Simulation summary

1. Cd1 O8 P2 Zr1 in C2/m, monoclinic: hybrid DFT (HSE06) volume 13.4 Å³/atom
2. C5H6LiN3O3 in P2_1/c, monoclinic: r2SCAN+rVV10 isochoric specific heat at 298 K 1.18 J/(g K)
3. Ca2 La1 O6 Sb1 in P2_1/c, monoclinic, free holes: HSE06 + spin-orbit coupling Seebeck coefficient at 300 K (doping 1e+18 per cm³) 634 μV/K, Seebeck coefficient at 300 K (doping 1e+19 per cm³) 437 μV/K, Seebeck coefficient at 300 K (doping 1e+20 per cm³) 254 μV/K, Seebeck coefficient at 300 K (doping 1e+21 per cm³) 115 μV/K
4. Sc2ZrCo9 in R-3m: DFT (r2SCAN) site moments (Sc) -0.40 μB, site moments (Zr) -0.46 μB
5. Ga3 In2 P3 S3 in Pmm2, orthorhombic: DFT (r2SCAN) bulk modulus 51 GPa
6. Cu5 In1 La12 in Immm, orthorhombic: DFT (r2SCAN) states at the Fermi level per eV per atom of its element (La 5d) 1.13, states at the Fermi level per eV per atom of its element (La 4f) 0.11, states at the Fermi level per eV per atom of its element (Cu 3d) 0.13, states at the Fermi level per eV per atom of its element (In 5s) 0.021, states at the Fermi level per eV per atom of its element (In 5p) 0.53
7. Ag3Zn2SbO6 in R-3c: DFT (r2SCAN) net moment 0.00 μB/atom
8. SrSiO3 in P-1: an estimate of Ce³⁺'s light (r2SCAN+U ΔSCF and a learned potential's force constants, scaled to measurement) estimated energy of Ce³⁺'s 5d-4f emission 3.46 eV